First-principles data

GGA-PBEsol run on Bi1 Ni1 Sr2 (space group Pnma), (100) surface plane finished: surface energy = 0.63 J/m²
r2SCAN + SOC run on Au1 Ba1 La1 Se2 Te1 (space group Cmcm) finished: valence spin splitting = 0.00 meV, valence spin splitting coefficient α = 0.00 eV Å, conduction spin splitting = 0.00 meV, conduction spin splitting coefficient α = 0.00 eV Å
r2SCAN+rVV10 run on UO2(C2O4)·3H2O (space group P21/c) finished: bulk over shear modulus = 2.13, longitudinal sound speed = 2.68 km/s, transverse sound speed = 1.44 km/s, mean sound speed = 1.61 km/s, Debye temperature = 211 K, minimum lattice thermal conductivity = 0.60 W/(m K)
r2SCAN+rVV10 run on FrZnCmSe3 (space group Cmcm) finished: distance to the next valence band of its spin = 0.00 eV
r2SCAN + SOC run on Cu2 Hg1 S3 Se1 Si1 (space group Cm) (remark: The undoped crystal's own electrons and holes change the coefficient by 10 μV/K or more up to 10¹⁸ per cm³ at 600 K and up to 10¹⁹ at 900 K, and the second set's often at heavier doping and lower temperature too. Those values, of which some even have their sign reversed, hang on the gap, and on giving electrons and holes the same relaxation time. r2SCAN usually makes a gap too narrow. HSE06 gives these bands a gap of 1.39 eV) finished: undoped Seebeck coefficient (best conducting, 300 K) = -464 μV/K, undoped Seebeck coefficient (best conducting, 600 K) = -314 μV/K, undoped Seebeck coefficient (best conducting, 900 K) = -242 μV/K, undoped Seebeck coefficient (second, 300 K) = -777 μV/K, undoped Seebeck coefficient (second, 600 K) = -318 μV/K, undoped Seebeck coefficient (second, 900 K) = -225 μV/K
r²SCAN run on Nb3Cr8Al (space group R3m) finished: formation energy = 0.11 eV per atom
r²SCAN run on Sn3 Y1 (space group I4/mmm) finished: permittivity at 633 nm (ε1) = -18, permittivity at 633 nm (ε2) = 24
r2SCAN+rVV10 run on InSnSbSe (space group R3m) finished: bulk modulus = 34 GPa
rVV10 run on MgBiSbF8 (space group Cm) finished: electron effective mass = 1.57 electron masses
PBEsol+DMFT run on Co2 Er1 Zr1 (space group Fm-3m), under biaxial strain of +3% in the (110) plane, other dimensions fixed finished: largest lasting moment of a d shell in the paramagnet = 0.465 μB, largest instantaneous moment of a d shell = 1.496 μB, mass enhancement of the quasiparticles = 1.806
HSE run on O6 Sr1 U1 V1 (space group P312) finished: sizes of the largest moments within atomic spheres (V) = 0.79 μB
HSE run on BeP2O6 (beryllium metaphosphate) (space group C2221), (110) surface plane, O termination above O, P, O and BePO, from the bulk band edges finished: surface electron affinity = 3.78 eV
r2SCAN+rVV10 run on Na2 Pb2 S6 U1 (space group C2/m) finished: bulk modulus = 33 GPa
r2SCAN with HSE06 band edges run on YPS4 (yttrium thiophosphate) (space group I41/acd), As-on-S substitution, 32g (0.09, 0.11, 0.0) (remark: further charges may be stable) finished: zero phonon line (electron capture at charge 0) = 1.72 eV, relaxation energy (electron capture at charge 0) = 1.01 eV, mean phonon energy (electron capture at charge 0) = 26 meV, lower bound on the Huang Rhys factor (electron capture at charge 0) = 38.3, classical barrier to nonradiative capture (electron capture at charge 0) = 0.12 eV, emission peak if radiative (electron capture at charge 0) = 0.71 eV
PBEsol on HSE06 bands + SOC run on GeS2 (germanium disulfide) (space group I-42d), hole transport (remark: The power factor isn't converged with the carriers' mesh of wavevectors) finished: density of states mass of all valleys at 300 K = 0.94 m_e, effective density of states at 300 K = 2.3 ×10¹⁹ per cm³, modelled Seebeck coefficient at 1e18 per cm3 at 300 K = 450 μV/K, modelled highest power factor at 300 K = 3.7 μW/(cm K²), electronic permittivity = 5.10, static permittivity = 8.2
r²SCAN run on Ga1 Ge2 Sr1 Zn1 (space group I-4m2) (remark: metallic, and in good metals electrons carry most of the heat) finished: bulk over shear modulus = 2.29, longitudinal sound speed = 4.01 km/s, transverse sound speed = 2.10 km/s, mean sound speed = 2.35 km/s, Debye temperature = 253 K, minimum lattice thermal conductivity = 0.60 W/(m K)
r²SCAN run on Ba1 Fe2 O1 S2 (space group Pmmn) finished: mean Bader basin volume (Ba) = 24.8 Å³, mean Bader basin volume (Fe) = 12.9 Å³, mean Bader basin volume (O) = 15.5 Å³, mean Bader basin volume (S) = 27.9 Å³
r2SCAN+U run on Cs2NiF5 (space group P4/mmm) finished: energy above hull = 0.0 meV/atom, density = 4.17 g/cm³
r²SCAN run on C36 HfZn2 (space group P63/mmc) finished: mean on site force constant (Hf) = 127 N/m, mean on site force constant (Zn) = 103 N/m
r²SCAN run on Al1 B6 Ba7 O18 (space group R-3) (remark: metallic, and in good metals electrons carry most of the heat) finished: bulk over shear modulus = 2.54, longitudinal sound speed = 4.70 km/s, transverse sound speed = 2.39 km/s, mean sound speed = 2.68 km/s, Debye temperature = 326 K, minimum lattice thermal conductivity = 0.88 W/(m K)
r2SCAN+rVV10 run on Ba1 Te8 Ti4 (space group R-3m) finished: sizes of spin moments (with spin-orbit coupling, Ti) = 0.56 μB, net spin moment (with spin-orbit coupling) = 2.17 μB per formula unit
r²SCAN run on Pd2 Pt3 V3 (space group Immm) finished: resistivity times mean free path along worst axis = 25.1 ×10⁻¹⁶ Ω m²
r2SCAN+rVV10 run on IrF4 (iridium tetrafluoride) (space group P21/c) finished: nearest neighbours (Ir–F) = 1.88 Å
r²SCAN run on B4 Pt4 Sr1 (space group I4/m) finished: field gradient Vzz (Sr) = 3.73 ×10²¹ V/m², field gradient's asymmetry (Sr) = 0.00, quadrupole coupling size (Sr) = 27.5 MHz, highest NQR line (Sr) = 4.59 MHz, field gradient Vzz (B) = -1.10 ×10²¹ V/m², field gradient's asymmetry (B) = 0.78